When Ta2NbHfO8 in Pmmm is calculated with SevenNet-0 (machine-learned potential), the unit cell volume (Z = 1) is 147.9 Å³. We ran DFT-PBE on LiBaMnO4 in P63, hexagonal and found that its cell volume V is 216.6 Å³ and its number of atoms in the cell is 14. When Sn3Si3N8 in R-3m, rhombohedral is calculated with hybrid DFT (HSE06), the unit cell volume (hexagonal axes) is 440.9 Å³, the number of atoms in the cell is 42 and the volume per atom is 10.50 Å³. When HfTiP in P-62m, hexagonal is calculated with DFT-PBEsol, the volume of the conventional unit cell is 140.6 Å³ and the number of formula units Z is 3. When Ca3MgSe4 in Pm-3m, cubic is calculated with SevenNet-0 (machine-learned potential), the volume of the unit cell is 201.1 Å³ and the number of atoms in the cell is 8. We ran DFT (r2SCAN) on Cu2BiScSe4 in Amm2, orthorhombic and found that its unit cell volume is 402.4 Å³, its number of formula units Z is 2 and its volume per atom is 25.15 Å³. When Pt4Ag3Sn in I4/mmm is calculated with hybrid DFT (HSE06), the unit cell volume (16 atoms) is 263.4 Å³. We ran DFT (r2SCAN) on Hf3V8Mo in P3m1, trigonal and found that its unit-cell volume is 186.7 Å³ and its number of atoms in the cell is 12. When ScNbO4 in I41md, tetragonal is calculated with DFT (r2SCAN), the cell volume (24 atoms) is 285.4 Å³. We ran DFT (r2SCAN) on RhPt2Au in R-3m, rhombohedral and found that its cell volume (hexagonal axes) is 186.8 Å³ and its number of atoms in the cell is 12. We ran vdW-DF3-opt2 on ZrSnTe in P4/nmm, tetragonal and found that its cell volume is 145.3 Å³ and its number of formula units Z is 2. When SrCa2Mg in Cmcm is calculated with DFT (r2SCAN), the unit cell volume (16 atoms) is 663.8 Å³ and the volume per atom is 41.49 Å³.